[DFT-r2SCAN] LaNiAg in Cmcm, (150) surface, no spin: surface energy = 0.9 J m-2